{"compound": "Fe1 Mg1 Sc2", "space_group": "P4/mmm", "method": "r2SCAN+SOC", "spin magnetisation [T]": 0.14}
{"compound": "B1 Ba1 Na1 O3", "space_group": "C2/m", "method": "r²SCAN", "electron m* at 4° relative to the a–b plane normal [mₑ]": 0.37, "me* (4° from [100]) [mₑ]": 0.75, "me* along b [mₑ]": 0.91}
{"compound": "Ga2 Ta1 V2", "space_group": "C2/m", "method": "r²SCAN", "avg. Bader charge (Ta) [e]": 0.27, "avg. Bader charge (V) [e]": 0.51, "avg. Bader charge (Ga) [e]": -0.65}
{"compound": "Ag1 In1 N2 Ti4", "space_group": "P6̄m2", "method": "PBEsol", "lowest zone-center optical phonon frequency (negative if imaginary) [1/cm]": 71.01, "phonon-limited basal-plane resistivity at 300 K [micro-ohm cm]": 40.87, "c-axis ρe-ph at 300 K [micro-ohm cm]": 55.00, "electron-phonon coupling constant λ": 0.538, "average distance an electron travels between collisions at 300 K [nm]": 6.173}